a CsCl-type nickel monosilicide(111) slab (outermost layer a half-occupied layer of Si, subsurface Ni) was studied in DFT-r2SCAN, where its γ_surf equals 0.55 J m⁻².
a pyrite-type GeN2(320) slab was studied in DFT-r2SCAN (remark: may be polar), where its γ_surf equals 2.60 J m⁻².